r²SCAN run on Sc3Cu2Hg4 in P-6 finished: conventional cell volume = 171.3 Å³, number of formula units Z = 1